Calculated properties

a learned potential (on structures that it relaxed and DFT didn't) predicts that Nb2Ni4O9 [Pbcn, No. 60] (ion: O, by: vacancy, directions: 1) has a diffusion barrier of oxygen vacancies along the easiest route, computed with a machine-learning force field (MLFF) of 1.79 eV.